Within hybrid DFT (HSE06), Y on La's site in amorphous La2Hf2O7 (mean over sites) (remark: this method failed its lab check; a learned potential made the glass; the carrier often lies away from the defect) is found to have a (+/0) CTL above the VBM of 0.71 eV, a (+/0) CTL below the CBM of 4.62 eV, a (0/-) CTL above the VBM of 4.84 eV and a (0/-) CTL below the CBM of 0.50 eV. Within hybrid DFT (HSE06), the point defect Mg(Cu) in tetragonal Cu2BaO2 in I4_1/amd is found to have a (+/0) CTL above the VBM of 2.50 eV and a (+/0) CTL below the CBM of 0.08 eV. The point defect Pb(Hf) in a-Hf0.3333O0.6667 (mean over sites) was studied in hybrid DFT (HSE06) (remark: this method failed its lab check; a learned potential made the glass), where its (+/0) CTL above the VBM equals 0.79 eV, its (+/0) CTL below the CBM equals 4.86 eV, its (0/-) CTL above the VBM equals 2.85 eV, its (0/-) CTL below the CBM equals 2.80 eV, its (-/2-) CTL above the VBM equals 2.18 eV and its (-/2-) CTL below the CBM equals 3.48 eV. The point defect S(Se) in tetragonal In2BiSe4 in P4/nnc was studied in r2SCAN+rVV10 with HSE06 band edges (remark: further charges may be stable), where its (0/2-) CTL above the VBM equals 2.12 eV and its (0/2-) CTL below the CBM equals 0.17 eV. Interstitial H in scheelite-type BaMoO4 in I41/a was studied in DD-RSH-CAM, where its (+/0) CTL above the VBM equals 5.30 eV, its (+/0) CTL below the CBM equals 2.15 eV, its (0/-) CTL above the VBM equals 6.39 eV and its (0/-) CTL below the CBM equals 1.05 eV. Mg on In's site in In3PO4 in P63 was studied in r2SCAN with HSE06 band edges, where its (+/0) CTL above the VBM equals 0.68 eV, its (+/0) CTL below the CBM equals 0.50 eV, its (0/-) CTL above the VBM equals 0.82 eV and its (0/-) CTL below the CBM equals 0.37 eV. Li on Cd's site in CdZn3Se4 in P-4m2 was studied in r2SCAN+rVV10 with HSE06 band edges, where its (0/-) CTL above the VBM equals 0.10 eV and its (0/-) CTL below the CBM equals 2.01 eV. The point defect V(C) in 15R-silicon carbide in R3m (site 3a at 0 0 0.32) was studied in hybrid DFT (HSE06), where its (2+/+) CTL above the VBM equals 1.64 eV, its (2+/+) CTL below the CBM equals 1.21 eV, its (+/0) CTL below the CBM equals 1.12 eV, its (0/-) CTL above the VBM equals 2.84 eV and its (0/-) CTL below the CBM equals 0.01 eV. Within hybrid DFT (HSE06), Si on Ga's site in monoclinic GaAlO3 in C2/m is found to have a (+/0) CTL above the VBM of 5.14 eV and a (+/0) CTL below the CBM of 0.05 eV. Within r2SCAN with HSE06 band edges, interstitial H in In3AlO6 in R-3 is found to have a (+/0) CTL above the VBM of 3.31 eV and a (+/0) CTL below the CBM of 0.03 eV. Within r2SCAN with HSE06 band edges, the point defect Si(Ga) in rhombohedral gallium fluoride in R-3c (remark: further charges may be stable) is found to have a (+/0) CTL above the VBM of 7.02 eV and a (+/0) CTL below the CBM of 0.73 eV. Within r2SCAN+rVV10 with HSE06 band edges, a substitutional vanadium impurity at the W site in tetragonal tungsten oxytetrafluoride in I4 is found to have a (+/0) CTL above the VBM of 1.42 eV, a (+/0) CTL below the CBM of 4.86 eV, a (0/-) CTL above the VBM of 2.48 eV and a (0/-) CTL below the CBM of 3.80 eV.